First-principles data

Within r2SCAN, hexagonal NiY₂Si₃ (space group P6/mmm, hexagonal) is found to have a resistivity times mean free path along worst axis of 23.4 ×10⁻¹⁶ Ω m².
Within r2SCAN+rVV10, trigonal Al₈Pd₂NiCoFe₄ (space group P3m1, trigonal) is found to have a density of 5.83 g/cm³, an energy above competing phases of 77 meV/atom, a cohesive energy of 4.71 eV/atom and a states at Fermi level of 0.55 per eV per atom.
Within r2SCAN, tetragonal Rh₂CrS₄ (space group P4₁22, tetragonal) is found to have a states at the Fermi level of 0.47 per eV per atom.
Within r2SCAN, orthorhombic Ru₃Sr₄O₁₀ (space group Cmce, orthorhombic) (remark: without LO-TO splitting) is found to have a highest zone-center phonon of 681 cm-1.
trigonal CoBiRbF₆ (space group P3, trigonal) was studied in r2SCAN+U, where its electron effective mass equals 7.90 m_e.
Within r2SCAN+U+rVV10 shifted to the HSE06 gap, tetragonal CoCu₂Br₄ (space group I-42m, tetragonal) is found to have a refractive index at long wavelengths of 2.06, an electronic permittivity of 4.25, a refractive index at 589 nm of 2.18, a birefringence at long wavelengths of 0.038, a birefringence at 589 nm of 0.077 and a Abbe number of 7.8.
Within r2SCAN, La2Pd6B (space group P-3m1) is found to have a permittivity at 633 nm (ε1) of 12 and a permittivity at 633 nm (ε2) of 15.
tetragonal Zn₂CuPt₂Ti₂Mg (space group P-4m2, tetragonal) was studied in r2SCAN, where its plasma frequency equals 2.71 eV, its rms Fermi velocity equals 2.76 ×10⁵ m/s, its resistivity times mean free path equals 19.6 ×10⁻¹⁶ Ω m², its lowest plasma frequency equals 2.66 eV, its highest plasma frequency equals 2.80 eV and its resistivity times mean free path along best axis equals 19.6 ×10⁻¹⁶ Ω m².
As measured, TiCaSiO5 (sphene) has a formation enthalpy of -2598.7 kJ/mol (298 K). Within optB86b-vdW, titanite (TiCaSiO₅) (space group C2/c, monoclinic) is found to have a formation energy of -3.2 eV/atom.
As measured, Fe3O4 (magnetite) has a saturation moment per atom of 0.6 μB (extrapolated to 0 K). monoclinic Fe₃O₄ (space group Cc, monoclinic) was studied in r2SCAN+U, where its magnetic moment equals 0.0 μB/atom.
Within r2SCAN, monoclinic V₂Sc₄Ge₃C₃ (space group C2/c, monoclinic) is found to have an electrons per atom (filled shells, Sc 3d) of 1.8, an electrons per atom (filled shells, V 3d) of 3.8, a band centre from the Fermi level (filled shells, V 3d) of -2.51 eV, an electrons per atom (filled shells, Ge 4s) of 1.5, a band centre from the Fermi level (filled shells, Ge 4s) of -8.63 eV and an electrons per atom (filled shells, Ge 4p) of 3.0.
Within r2SCAN, triclinic AlSrSbO₄ (space group P-1, triclinic) is found to have a volume of 15 Å³/atom.
Na2ZnPt2O6 (space group C2/m) (at 600 K) was studied in r2SCAN, where its lattice thermal conductivity within one 100 nm grain (a) equals 4.4 W/(m K), its lattice thermal conductivity within one 100 nm grain (b) equals 3.9 W/(m K) and its lattice thermal conductivity within one 100 nm grain (c) equals 1.3 W/(m K).
Within r2SCAN, Y3FeAlS7 (space group P63) is found to have a hole mass (in the ab plane) of 13 m_e and a hole mass (along c) of 1.8 m_e.
Within HSE06, huntite-type GdCr₃B₄O₁₂ is found to have a calculated band gap of 4.8 eV.
orthorhombic VTi₃C₃ (space group Cmcm, orthorhombic) was studied in PBEsol, where its density of states within about 0.4 eV of the Fermi level equals 0.454 states/eV per atom, its shear modulus (Hill average) equals 137.4 GPa, its Young's modulus (Hill average) equals 341.4 GPa, its Poisson's ratio (Hill average) equals 0.243, its longitudinal speed of sound in a polycrystal equals 8.964 km/s and its transverse speed of sound in a polycrystal equals 5.225 km/s.
Sn5SSe3Te (space group R3m) (at 2 GPa) was studied in PBEsol, where its change in volume equals -3.356 %.
Within PBEsol, trigonal Mo₃CrC₂N₂ (space group P3m1, trigonal) is found to have a lowest optical phonon at the zone centre (negative if imaginary) of 138.0 cm⁻¹.
P vacancy in Be2SnGeP4 (space group I-4) (in the growth that favours it most) was studied in r2SCAN with HSE06 band edges, where its formation energy with Fermi level in mid gap equals 1.86 eV.
tetragonal ZnMg₆CaO₈ (space group P4/mmm, tetragonal) was studied in r2SCAN, where its elastic constant (C11) equals 284 GPa, its elastic constant (C12) equals 91.0 GPa, its elastic constant (C13) equals 97.1 GPa, its elastic constant (C33) equals 291 GPa, its elastic constant (C44) equals 128 GPa and its elastic constant (C66) equals 126 GPa.
Within LC-ωPBE, CsSbN2 (space group Fd-3m) is found to have a calculated smallest direct gap of 7.095 eV.
Within r2SCAN, the (10-11) surface of Ag3PdF8 (space group R-3m) (ending in 2 F over F) is found to have a work function of 8.2 eV.
trigonal Si₃N₄(10-10) covered by cubic TiIr₃(110) was studied in r2SCAN+rVV10 with HSE06 band edges (remark: this method failed a lab check: a barrier's change between two metals on one substrate), where its electron barrier equals 3.89 eV and its hole barrier equals 2.26 eV.
Within r2SCAN+U, triclinic Co₃La₂SrO₉ (space group P1, triclinic) is found to have a formation energy of -2.3 eV/atom.
Cl on S's site in AgScS2 (space group P-3m1) (in the growth that favours it most) was studied in r2SCAN with HSE06 band edges (remark: further charges may be stable), where its formation energy with Fermi level at valence band top (charge +1) equals -0.26 eV and its formation energy with Fermi level at valence band top (charge 0) equals 1.67 eV.
hexagonal SnInSc₄C₂ (space group P-6m2, hexagonal) was studied in WC, where its density of states within about 0.2 eV of the Fermi level equals 0.460 states/eV per atom.
Within PET-OMAD-S (machine-learned potential), tetragonal Ga₂MgGeN₄ (space group I-42m, tetragonal) (remark: without LO-TO splitting) is found to have a highest zone-center phonon of 695 cm-1.
Within PBEsol0, trigonal Ba₃SSe₂ (space group P-3m1, trigonal) is found to have a calculated band gap of 3.4 eV.
PtAuPb2 (space group R-3m) was studied in SCAN+rVV10, where its volume equals 23 Å³/atom.
Within r2SCAN, tetragonal Cu₃La₄O₄S₄ (space group I-42m, tetragonal) is found to have a permittivity at 633 nm (ε1) of 5.0 and a permittivity at 633 nm (ε2) of 1.3.
Within r2SCAN, monoclinic Os₃TiRb₂O₁₂ (space group C2, monoclinic) is found to have a nearest neighbours (Os–O) of 1.79 Å, a nearest neighbours (Ti–O) of 1.83 Å and a nearest neighbours (Rb–O) of 3.07 Å.
Within r2SCAN+U, monoclinic Cr₂FeCsO₈ (space group C2/m, monoclinic) is found to have a magnetic moment of 0.0 μB/atom.